formula, space group, theory, result
orthorhombic Cs3Tl5, #63, r2SCAN+rVV10, volume of the conventional unit cell (32 atoms) 1438 Å³
monoclinic Bi3SbTe6, #6, PBE+D3(BJ), volume of the conventional unit cell 331.3 Å³; number of atoms in the cell 10